Simulation summary

r2SCAN+SOC predicts that WZrTa2Ge2 (I4mm, No. 107) (lattice parameters set to HfZrTa2Ge2 values) has an electronic DOS in a window of about ±0.2 eV centered on the Fermi energy of 0.546 states/eV per atom.
HSE03 predicts that ZrTi2N (Cmmm, No. 65) has an electronic DOS in a window of about ±0.2 eV centered on the Fermi energy of 0.310 states/eV per atom and a Fermi-surface average of vF of 4.934 10⁵ m/s.
DFT (r2SCAN) gives a (101) slab of LaRhNiSnAs (P4/nmm, No. 129) (t_film = 11.9 Å) an electronic DOS in a window of about ±0.2 eV centered on the Fermi energy of 0.627 states/eV per atom.
DFT (r2SCAN) gives NbBSe (R-3m, No. 166) an electronic DOS in a window of about ±0.2 eV centered on the Fermi energy of 0.219 states/eV per atom.
DFT (PBEsol) predicts that RhNi2Cu5 (C2/m) has an electronic DOS in a window of about ±0.2 eV centered on the Fermi energy of 1.111 states/eV per atom.
DFT (r2SCAN) gives BaCu2Si (Pmmn, No. 59) an electronic DOS in a window of about ±0.2 eV centered on the Fermi energy of 0.316 states/eV per atom.
r2SCAN+SOC predicts that a (100) slab of YIrSi3 (I4mm, No. 107) (t_film = 6.2 Å) has an electronic DOS in a window of about ±0.2 eV centered on the Fermi energy of 0.355 states/eV per atom.
SOGGA predicts that Ti2Nb3Ru5 (P4/mmm, No. 123) has an electronic DOS in a window of about ±0.2 eV centered on the Fermi energy of 0.893 states/eV per atom.
hybrid DFT (HSE06) predicts that CaHgAs (P63mc, No. 186) (lattice parameters set to CaAuAs values) has an electronic DOS in a window of about ±0.2 eV centered on the Fermi energy of 0.318 states/eV per atom.
AM05 gives HfV3P2 (I4mm, No. 107) an electronic DOS in a window of about ±0.2 eV centered on the Fermi energy of 0.803 states/eV per atom.
DFT-LDA gives L12 VRh3 an electronic DOS in a window of about ±0.2 eV centered on the Fermi energy of 0.610 states/eV per atom and a Fermi-surface average of vF of 4.805 10⁵ m/s.
DFT-LDA gives CaLuS2 (P4/mmm, No. 123) an electronic DOS in a window of about ±0.2 eV centered on the Fermi energy of 0.265 states/eV per atom and a Fermi-surface average of vF of 8.390 10⁵ m/s.